When LaVON2 [P1] is calculated with r2SCAN shifted to the HSE06 gap, the computed onset above band gap is 0.05 eV, the onset of direct absorption at 10 per μm is 2.57 eV, the direct absorption at 589 nm is 6.3 per μm and the efficiency of an ideal solar cell 0.5 μm thick by direct absorption is 24.3 %.

When K3Dy3US8 [No. 166] is calculated with r2SCAN+rVV10 shifted to the HSE06 gap (remark: 4f levels left out), the computed onset above band gap is 0.03 eV, the onset of direct absorption at 10 per μm is 4.59 eV, the direct absorption at 589 nm is 0.00 per μm and the efficiency of an ideal solar cell 0.5 μm thick by direct absorption is 4.9 %.

We ran r2SCAN shifted to the HSE06 gap + spin-orbit coupling on Bi2AlS4Br [No. 12] and found that its computed onset above band gap is 0.13 eV, its onset of direct absorption at 10 per μm is 2.56 eV, its direct absorption at 589 nm is 0.00 per μm and its efficiency of an ideal solar cell 0.5 μm thick by direct absorption is 17.6 %.

We ran r2SCAN+rVV10 shifted to the HSE06 gap on KPbPtBr6 [P1] and found that its computed onset above band gap is 0.20 eV, its direct absorption at 589 nm is 1.5 per μm and its efficiency of an ideal solar cell 0.5 μm thick by direct absorption is 20.7 %.

When K2Bi2SnS6 [C2/m] is calculated with r2SCAN shifted to the HSE06 gap + spin-orbit coupling, the computed onset above band gap is 0.37 eV, the onset of direct absorption at 10 per μm is 2.66 eV, the direct absorption at 589 nm is 0.17 per μm and the efficiency of an ideal solar cell 0.5 μm thick by direct absorption is 15.6 %.

When YCuTe2 [No. 62] is calculated with r2SCAN+rVV10 shifted to the HSE06 gap, the computed onset above band gap is 0.51 eV, the onset of direct absorption at 10 per μm is 2.04 eV, the direct absorption at 589 nm is 14 per μm and the efficiency of an ideal solar cell 0.5 μm thick by direct absorption is 20.1 %.

We ran r2SCAN+rVV10 shifted to the HSE06 gap on YScBrCl2 [No. 12] and found that its computed onset above band gap is 0.20 eV, its onset of direct absorption at 10 per μm is 1.40 eV, its direct absorption at 589 nm is 34 per μm and its efficiency of an ideal solar cell 0.5 μm thick by direct absorption is 27.3 %.

When Cr2VI6 [No. 12] is calculated with r2SCAN+U+rVV10 shifted to the HSE06 gap, the computed onset above band gap is 0.18 eV, the onset of direct absorption at 10 per μm is 2.04 eV, the direct absorption at 589 nm is 9.3 per μm and the efficiency of an ideal solar cell 0.5 μm thick by direct absorption is 22.9 %.

When Pb4Y3BiO14 [No. 166] is calculated with r2SCAN shifted to the HSE06 gap, the computed onset above band gap is 0.91 eV, the onset of direct absorption at 10 per μm is 3.43 eV, the direct absorption at 589 nm is 0.00 per μm and the efficiency of an ideal solar cell 0.5 μm thick by direct absorption is 2.1 %.

We ran r2SCAN+rVV10 shifted to the HSE06 gap on BaCuScTe3 [P21/m] and found that its computed onset above band gap is 0.71 eV, its onset of direct absorption at 10 per μm is 2.15 eV, its direct absorption at 589 nm is 6.9 per μm and its efficiency of an ideal solar cell 0.5 μm thick by direct absorption is 15.7 %.

We ran r2SCAN+rVV10 shifted to the HSE06 gap on Tl2BiScS4 [No. 10] and found that its computed onset above band gap is 0.77 eV, its onset of direct absorption at 10 per μm is 2.53 eV, its direct absorption at 589 nm is 3.4 per μm and its efficiency of an ideal solar cell 0.5 μm thick by direct absorption is 13.7 %.

When BaP2 [No. 12] is calculated with r2SCAN+rVV10 shifted to the HSE06 gap, the computed onset above band gap is 0.20 eV and the efficiency of an ideal solar cell 0.5 μm thick by direct absorption is 8.2 %.

We ran r2SCAN shifted to the HSE06 gap on LiTaSe3 [No. 5] and found that its computed onset above band gap is 0.19 eV, its onset of direct absorption at 10 per μm is 1.43 eV, its direct absorption at 589 nm is 21 per μm and its efficiency of an ideal solar cell 0.5 μm thick by direct absorption is 27.3 %.

We ran r2SCAN+rVV10 shifted to the HSE06 gap on BiInSn2S5 [Cmc21] and found that its computed onset above band gap is 0.07 eV, its onset of direct absorption at 10 per μm is 2.28 eV, its direct absorption at 589 nm is 5.7 per μm and its efficiency of an ideal solar cell 0.5 μm thick by direct absorption is 25.7 %.

When AgNpO4 [No. 14] is calculated with r2SCAN shifted to the HSE06 gap, the computed onset above band gap is 0.11 eV, the onset of direct absorption at 10 per μm is 2.40 eV, the direct absorption at 589 nm is 1.4 per μm and the efficiency of an ideal solar cell 0.5 μm thick by direct absorption is 18.2 %.

We ran r2SCAN+rVV10 shifted to the HSE06 gap on Fr3KSe2 [No. 115] and found that its computed onset above band gap is 0.72 eV, its onset of direct absorption at 10 per μm is 3.41 eV, its direct absorption at 589 nm is 0.00 per μm and its efficiency of an ideal solar cell 0.5 μm thick by direct absorption is 5.7 %.